DFT results

alpha-quartz SiO2 (space group P3221), S on O's site next to interstitial Cu by PBE0 => binding energy of the complex for (S_O-Cu_i)^{+1} from S_O^{0} + Cu_i^{+1} (isolated defects minus complex) 0.51 eV